r2SCAN gives Ni8Bi8SI (P4, tetragonal) a ρλ along the worst axis of 71.7 ×10⁻¹⁶ Ω m².